First-principles data

cubic Sr2RuH6 in Fm-3m, cubic, electrons in the conduction band / HSE06+SOC / S at carrier concentration 1e+18 cm⁻³ and T = 600 K: -648 uV/K / S at carrier concentration 1e+19 cm⁻³ and T = 600 K: -450 uV/K / S at carrier concentration 1e+20 cm⁻³ and T = 600 K: -257 uV/K / S at carrier concentration 1e+21 cm⁻³ and T = 600 K: -98 uV/K
monoclinic Li3TlIn2O6 in C2/m, monoclinic / r²SCAN / E(VB) − E(VB−1): 0.00 eV